crystal	space group	case	theory	remark	result
monoclinic P4 V7	C2/m, No. 12	-	r2SCAN meta-GGA	-	g(EF) 0.72 per eV per atom
double perovskite Ba₂ScSbO₆	-	-	DFT (PBEsol)	-	min. optical phonon freq. at Γ (imag. as negative) 102.1 1/cm; mean κ_lat (T = 300 K) 7.036 W/m·K; κl,avg (300 K, no isotope scattering) 7.067 W/m·K
cubic In1 O6 Ru1 Sr2	Fm-3m, No. 225	-	HSE06 hybrid DFT	-	computed smallest direct band-gap energy Eg,dir 2.78 eV
orthorhombic Ba4 Ni1 O8 Sb1	Cmmm, No. 65	-	r²SCAN+U	-	total magnetic moment per atom 0.0 μB/atom
K2NiVS4	Fddd	-	HSE06 hybrid DFT	-	computed Eg 1.9 eV
rhombohedral ordered Cd₀.₇₅Mg₀.₂₅S₀.₂₅Te₀.₇₅	R3m, No. 160	-	PET-OMAD-S (machine-learned potential)	-	min. optical phonon freq. at Γ (imag. as negative) 22.01 1/cm; mean κ_lat (T = 300 K) 3.348 W/m·K; in-plane (⊥ c) lattice thermal conductivity at room temperature 3.754 W/m·K; c-axis phonon thermal conductivity κph at room temperature 2.537 W/m·K; κl,avg (300 K, no isotope scattering) 3.395 W/m·K
V6MnGe	Pm-3	-	r2SCAN meta-GGA	-	total magnetic moment per atom 0.0 μB/atom
tetragonal Bi2 Cr1 Ti4	I4/mcm, No. 140	-	r2SCAN meta-GGA	-	magnitude of e²qQ/h at the Cr site 8.85 MHz; highest ν_NQR(Cr) 4.43 MHz; main component Vzz of the EFG tensor at Bi 26.7 ×10²¹ V/m²; Bi-site field-gradient asymmetry parameter 0.48; magnitude of e²qQ/h at the Bi site 272 MHz; highest ν_NQR(Bi) 44.5 MHz
monoclinic K1 Na2 Sc3 Se6	Cm, No. 8	-	r2SCAN meta-GGA	-	min. optical phonon freq. at Γ (imag. as negative) 99.59 1/cm; mean clamped-ion dielectric constant 6.067; polarization-averaged long-wavelength refractive index 2.463
rhombohedral Ga3 In2 N3 Sb2	R3m, No. 160	-	DFT (PBEsol)	doubtful	electronic density of states near the Fermi level (within about 0.2 eV) 0.212 states/eV per atom
monoclinic ordered Cs₁.₅Li₀.₅CeSe₃	C2/m, No. 12	-	HSE06 hybrid DFT	-	computed Eg 2.0 eV
tetragonal Ga3 Nb5	I4/mcm, No. 140	-	r2SCAN meta-GGA	-	reflectivity at 450 nm 55 %; reflectivity at 550 nm 54 %; reflectivity at 633 nm 53 %; reflectivity at 650 nm 54 %
rhombohedral ordered Hg₀.₇₅Zn₀.₂₅S₀.₂₅Te₀.₇₅	R3m, No. 160	-	r²SCAN0	-	mean atomic volume 31 A^3/atom
cubic Ge1 Ni1 Si1	F-43m, No. 216	-	HISS	-	electronic density of states near the Fermi level (within about 0.2 eV) 0.238 states/eV per atom; ⟨vF⟩ 9.769 10⁵ m/s
cubic Ba1 Cr1 O6 Sr1 Ta1	F-43m, No. 216	at 2 GPa	PBEsol+U	not the ground state	largest on-site spin moment 2.693 Bohr magnetons
orthorhombic S1 Se1 Si1	Ima2, No. 46	at 600 K	r²SCAN+rVV10	-	median free path of the heat carriers 6.9 nm; median group velocity of heat-carrying phonons 3.2 km/s; median lifetime of the phonons responsible for heat conduction 2.0 ps
Cs2Fe(SO4)2·6H2O	P21/c	(10-2) surface, ending in half a plane of H over half a plane of H and H, from the bulk band edges	HSE06 hybrid DFT	-	surface electron affinity (EA) 0.5 eV
tetragonal Ag1 Cu1 Se4 Si1 Zn1	I-4, No. 82	-1% biaxial strain in the (100) plane	HSE12	-	min. optical phonon freq. at Γ (imag. as negative) 51.65 1/cm
BiSb2Te3	P-3m1	-	r²SCAN+rVV10	-	abs. cross section per particle volume (small sphere in water, 400–700 nm) 6.6 μm²/μm³; abs. cross section per particle volume (small sphere in water, 700–1350 nm) 1.6 μm²/μm³
orthorhombic Ir1 O7 Y3	Cmcm, No. 63	-	r2SCAN meta-GGA	-	total magnetic moment per atom 0.0 μB/atom
tetragonal Ge2 Sb1 Y5	I4/mcm, No. 140	-	r2SCAN meta-GGA	-	main component Vzz of the EFG tensor at Ge -3.44 ×10²¹ V/m²; Ge-site field-gradient asymmetry parameter 0.73; magnitude of e²qQ/h at the Ge site 16.3 MHz; highest ν_NQR(Ge) 2.60 MHz; main component Vzz of the EFG tensor at Sb 1.50 ×10²¹ V/m²; Sb-site field-gradient asymmetry parameter 0.00
orthorhombic Ca1 Cu2 Mg1	Pnma, No. 62	-	r2SCAN meta-GGA	-	3d orbital population per Cu atom (occupied states) 9.9; barycentre of the filled part of the Cu 3d band referenced to the Fermi energy -3.03 eV
orthorhombic ordered GaP₀.₈Sb₀.₂	Imm2, No. 44	-0.5% biaxial strain in the (100) plane	PBEsol+D3	-	mean atomic volume 22 A^3/atom
tetragonal ordered Cd₀.₂₅Hg₀.₂₅Zn₀.₅Te	I-4, No. 82	-	DFT-LDA	-	directionally averaged hole effective mass (harmonic mean) 0.116 m₀; GH 20.09 GPa; VRH Young's modulus 53.19 GPa; second-order elastic constant C11 67.64 GPa; second-order elastic constant C12 42.27 GPa
orthorhombic VIr(0 1 0)	-	outermost layer a half layer of V, subsurface Ir	r2SCAN meta-GGA	-	surface formation energy 3.3 J/m^2
rhombohedral Ba1 Bi2 Hf1	R-3m, No. 166	-1% biaxial strain in the (0001) plane	DFT (PBEsol)	-	min. optical phonon freq. at Γ (imag. as negative) 73.69 1/cm
tetragonal Cr1 O6 Pd1 Sn1	P4₂nm, No. 102	-	r2SCAN meta-GGA	-	elastic tensor component C11 273 GPa; elastic tensor component C12 211 GPa; elastic tensor component C13 165 GPa; elastic tensor component C33 460 GPa; elastic tensor component C44 88.9 GPa; elastic tensor component C66 213 GPa
orthorhombic Te3 V1	Cmcm, No. 63	-	r²SCAN+rVV10	-	compression modulus 40 GPa
monoclinic Ca1 F8 In2	C2/m, No. 12	-	r²SCAN+SOC	-	r2SCAN band gap with spin-orbit coupling 5.46 eV
Hf2RhAg3	P4mm	-	r²SCAN-L	-	enthalpy of formation -0.2 eV atom⁻¹
perovskite NdScO₃	-	-	vdW-DF2	-	compression modulus 150 GPa
MnAlSi	P4/nmm	-	HSE06 hybrid DFT	-	computed Eg 0.0 eV